When BaAuSi [P-6m2] is calculated with r2SCAN, the sunlight absorbed by an opaque piece is 45 %, the width of hyperbolic range is 0.42 eV and the mean interband ε2 from 800 to 2500 nm is 17. When YAlSi [I4_1md] is calculated with r2SCAN, the sunlight absorbed by an opaque piece is 44 %, the daylight through a 10 nm film is 24 %, the width of hyperbolic range is 0.00 eV and the mean interband ε2 from 800 to 2500 nm is 42. When ordered HgSe0.5S0.5 [I-42d] is calculated with r2SCAN+rVV10, the sunlight absorbed by an opaque piece is 71 %, the daylight through a 10 nm film is 52 %, the width of hyperbolic range is 0.00 eV and the mean interband ε2 from 800 to 2500 nm is 4.0. We ran r2SCAN+rVV10 on laitakarite (Bi4Se3) and found that its sunlight absorbed by an opaque piece is 48 %, its daylight through a 10 nm film is 17 %, its width of hyperbolic range is 0.00 eV and its mean interband ε2 from 800 to 2500 nm is 23. We ran r2SCAN+rVV10 on Sr2Eu2P2O [I4/mmm] and found that its sunlight absorbed by an opaque piece is 73 %, its daylight through a 10 nm film is 66 %, its width of hyperbolic range is 0.00 eV and its mean interband ε2 from 800 to 2500 nm is 6.6. We ran r2SCAN+rVV10 on copper germanium telluride (Cu2GeTe3) [Imm2] and found that its sunlight absorbed by an opaque piece is 64 %, its daylight through a 10 nm film is 44 %, its width of hyperbolic range is 0.00 eV and its mean interband ε2 from 800 to 2500 nm is 12.